Computed values

cubic ZrN (100)/cubic NbN (100) interface by r²SCAN+rVV10 -> work of separation 3.29 J/m², shortest distance across 2.19 Å, contact potential -1.20 eV
cubic VH2 (111)/hexagonal Al5C3N (0001) interface by r²SCAN+rVV10 (remark: this method failed a lab check: work of separation) -> work of separation 0.60 J/m²
cubic CuBr (110)/cubic Ge (110) interface, fit 2 by r²SCAN+rVV10 -> work of separation 0.94 J/m², shortest distance across 2.27 Å, interface dipole 0.44 eV
tetragonal AgAlSe2 (101)/cubic GaP (100) interface by r²SCAN+rVV10 -> work of separation 0.794 J/m², shortest distance across 2.32 Å, interface dipole 0.485 eV
orthorhombic Ca2Si (011)/cubic BN (110) interface by r²SCAN+rVV10 -> work of separation 0.852 J/m², shortest distance across 2.31 Å, interface dipole -1.89 eV
W (110) (Im-3m)/orthorhombic Ba2ZnAs2 (010) interface by r²SCAN+rVV10 (remark: this method failed a lab check: work of separation) -> work of separation 1.51 J/m²
P-3m1 SrMg2N2(0001) on P-1 In4Sn3O12(01-1) by r²SCAN+rVV10 -> work of separation 2.14 J/m², shortest distance across 1.89 Å, interface dipole -1.87 eV
hexagonal Zr (10-11)/cubic TiN (100) interface by r²SCAN+rVV10 -> work of separation 3.43 J/m², shortest distance across 2.20 Å, contact potential 1.27 eV